{"compound": "a-SnAlGaOx (Sn:Al:Ga = 53:31:16)", "method": "r2SCAN with HSE06's shift", "remark": "a learned potential made the glass", "refractive index at 633 nm": 1.934}
{"compound": "Si–C–H glass (77 at.% Si, 16 at.% C and 7 at.% H, mass density 2.175 g cm⁻³)", "method": "r2SCAN with HSE06's shift", "remark": "a learned potential made the glass; this method failed a lab check: refractive index", "refractive index at 633 nm": 3.551}
{"compound": "Si0.59B0.26N0.15 glass (mass density 2.320 g cm⁻³)", "method": "r2SCAN with HSE06's shift", "remark": "a learned potential made the glass; this method failed a lab check: refractive index", "refractive index at 633 nm": 3.468}
{"compound": "amorphous Sn66Ga23Zr11 oxide", "method": "r2SCAN with HSE06's shift", "remark": "a learned potential made the glass", "refractive index at 633 nm": 2.046}
{"compound": "In0.65Sn0.35O1.675 glass", "method": "r2SCAN with HSE06's shift", "remark": "a learned potential made the glass", "refractive index at 633 nm": 2.109}
{"compound": "Zn0.68Zr0.21Ga0.11O1.265 glass", "method": "r2SCAN with HSE06's shift", "remark": "a learned potential made the glass", "refractive index at 633 nm": 2.034}
{"compound": "amorphous In94Zn6 oxide", "method": "r2SCAN with HSE06's shift", "remark": "a learned potential made the glass", "refractive index at 633 nm": 2.171}
{"compound": "amorphous Ga39Zn33In28 oxide", "method": "r2SCAN with HSE06's shift", "remark": "a learned potential made the glass", "refractive index at 633 nm": 2.014}
{"compound": "amorphous Si42N31H27 at 2.262 g/cm³", "method": "r2SCAN with HSE06's shift", "remark": "a learned potential made the glass; this method failed a lab check: refractive index", "refractive index at 633 nm": 2.361}
{"compound": "Zn0.74Hf0.15Sn0.11O1.26 glass", "method": "r2SCAN with HSE06's shift", "remark": "a learned potential made the glass", "refractive index at 633 nm": 2.046}
{"compound": "Sn0.58In0.42O1.79 glass", "method": "r2SCAN with HSE06's shift", "remark": "a learned potential made the glass", "refractive index at 633 nm": 2.088}
{"compound": "amorphous In53Ga27Zn20 oxide", "method": "r2SCAN with HSE06's shift", "remark": "a learned potential made the glass", "refractive index at 633 nm": 2.070}